Simulation summary

TiSiO4 (space group I-4) / LDA / calculated smallest direct gap 4.186 eV
RuPuB2 (space group Pnma) / PBE / density 12.28 g/cm³ / energy above competing phases -7 meV/atom / cohesive energy 6.10 eV/atom / states at Fermi level 1.60 per eV per atom
Ru2SrSb2 (space group I4/mmm) / PBEsol / net magnetic moment 0.00 μB per atom
2H-NbLiS2 (space group P6_3/mmc), ε = -1.5% along [0001], all other strain components zero / PET-MAD-S 1.6 (machine-learned potential) / energy relative to the unstrained cell 1.561 meV/atom / uniaxial stress, positive in tension -2.150 GPa
B3 BeTe / PBEsol / Poisson's ratio (Hill average) 0.222 / longitudinal speed of sound in a polycrystal 4.748 km/s / transverse speed of sound in a polycrystal 2.837 km/s / elastic Debye temperature 333.6 K
Al3Pt2Si (space group Pn-3m) / r2SCAN+rVV10 / density 8.34 g/cm³ / energy above competing phases 12 meV/atom / cohesive energy 5.58 eV/atom / states at Fermi level 0.31 per eV per atom
Au4Ac3Ba (space group Pm) / r2SCAN+rVV10 / formation energy -0.82 eV per atom
TlPaO4 (space group I41/a) / r²SCAN / density 10.24 g/cm³ / cohesive energy 5.85 eV/atom
Ir2CuTe4 (space group P2/m) / r²SCAN / width of the hyperbolic range of photon energy 0.00 eV / chroma C* 6 / lightness L* 78 / redness a* -3 / yellowness b* 5 / least plasma energy over polarisations 2.69 eV
fluorite-type Al2Pt (space group Fm-3m), at 4.5 GPa / LDA / lowest optical phonon at the zone centre (negative if imaginary) 257.9 cm⁻¹
Al3RuPtRh (space group P4mm) / PBEsol / resistivity at 300 K 9.0 μΩ cm
Rb6TeSe2 (space group Immm) / PBEsol / bulk modulus 14 GPa